Calculated properties

r²SCAN run on Rb3Ca2F7 (I4/mmm) finished: field gradient Vzz (Ca) = -0.141 ×10²¹ V/m², field gradient's asymmetry (Ca) = 0.00, quadrupole coupling size (Ca) = 0.139 MHz, highest NQR line (Ca) = 0.030 MHz
r²SCAN run on Ca3AlN (Pm-3m) finished: colour CIELAB (L*) = 55, colour CIELAB (a*) = 10, colour CIELAB (b*) = 7, colour CIELAB (C*) = 12
HSEsol run on Mg31SnTe24S8 (Cmm2) finished: computed band gap = 2.47 eV
r2SCAN and HSE06 run on CsCrP2S7 (C2) finished: elastic constant (C11) = 75.1 GPa, elastic constant (C12) = 13.7 GPa, elastic constant (C13) = 7.2 GPa, elastic constant (C22) = 47.1 GPa, elastic constant (C23) = 3.9 GPa, elastic constant (C33) = 16.3 GPa
r2SCAN+rVV10 run on tetragonal AlGaAs2 (001) [zincblende (100)] covered by orthorhombic LaYO3 (100) finished: shortest distance across = 1.87 Å
r²SCAN run on Ti4RhGa3 (P4/mmm) finished: magnetic moment = 0.06 μB/atom
r²SCAN run on Ca2CoB10 (Pbam) finished: largest spin moment within a sphere = 0.87 μB, best other order less best altermagnet = -50 meV per magnetic atom
r2SCAN+U run on murdochite-type Ni6MnO8, at 300 K finished: median free path (heat carriers) = 120 nm, median speed (heat carriers) = 3.7 km/s, median lifetime (heat carriers) = 30 ps
r2SCAN with HSE06 band edges run on Ag10Si4O13 (P-1), silver vacancy, site 2i at 0.21 0.17 0.56, in equilibrium with the phases into which the crystal would decompose (remark: further charges may be stable) finished: formation energy with Fermi level at valence band top (charge 0) = 0.63 eV, formation energy with Fermi level at valence band top (charge -1) = 1.45 eV
rVV10 run on Zr3SSeTe4 (P3m1), -1% biaxial strain in the (0001) plane (remark: without LO-TO splitting) finished: highest zone-center phonon = 272 cm-1
r²SCAN run on CuPt-ordered Ga2AsP finished: lattice thermal conductivity along a at 300 K by the Boltzmann equation in r2SCAN = 43.44 W/(m K), lattice thermal conductivity along b at 300 K by the Boltzmann equation in r2SCAN = 43.44 W/(m K), lattice thermal conductivity along c at 300 K by the Boltzmann equation in r2SCAN = 39.32 W/(m K), free path beyond which half of the heat is carried at 300 K by the Boltzmann equation in r2SCAN = 343.2 nm, mean lattice thermal conductivity with one isotope of each element at 300 K by the Boltzmann equation in r2SCAN = 43.27 W/(m K), share of the heat-carrying phonons' scattering that is by four-phonon collisions at 300 K by the Boltzmann equation in r2SCAN = 8.0 % [experimental value: GaP0.5As0.5 (alloy, F-43m): thermal conductivity 0.14 W/(cm K), or 14 W/(m K) (polycrystal, 273 K, Te-, Se- or Si-doped, n = 2-4e18 cm-3)]
HSE06 run on Rb2SrCdSb2 (P-4m2) finished: formation energy = -0.69 eV/atom
HSE06 run on cristobalite-type AlPO4 (I-4), +0.75% uniaxial strain along [100] finished: computed band gap = 7.49 eV [experimental value: unstrained AlPO4 (phase not stated): optical gap 8.1 eV]
r²SCAN run on CaLa3C (P21/c) finished: volume = 33.5 Å³/atom
r2SCAN+U run on Zn4NiO5 (P1) finished: shear modulus = 25 GPa, Young's modulus = 72 GPa
GGA-PBEsol run on NbV2Ge6 (C222) finished: formation energy = -0.33 eV/atom